crystal & space group & theory & density of states at the Fermi level [per eV per atom] \\
\hline
rhombohedral Sc$_{2}$Zn$_{15}$In$_{2}$ & No. 166 & r²SCAN & 0.23 \\
Mg4Rh3Au & R-3m & r²SCAN & 0.37 \\
monoclinic Ca$_{2}$Pd$_{2}$Zn & No. 15 & r²SCAN & 0.42 \\
Ce3Pb4Sn3 & Cmmm & r²SCAN & 0.61 \\
orthorhombic BaMg$_{7}$Al$_{5}$ & No. 44 & r²SCAN & 0.38 \\
hexagonal ZrAuZn & No. 187 & r²SCAN & 0.53 \\
tetragonal ZrPd$_{5}$Sb & No. 123 & r²SCAN & 0.29 \\
triclinic Pd$_{2}$Pt$_{5}$B$_{2}$ & No. 2 & r²SCAN & 0.54 \\
monoclinic Ni$_{7}$Pt$_{5}$ & No. 12 & r²SCAN & 0.83 \\
tetragonal Ba$_{2}$CuAu$_{4}$Ga$_{3}$ & No. 115 & r²SCAN & 0.53 \\
cubic TiNb$_{2}$Pd & No. 216 & r²SCAN & 0.54 \\
tetragonal ZnInSb$_{2}$ & No. 122 & r2SCAN+rVV10 & 0.55 \\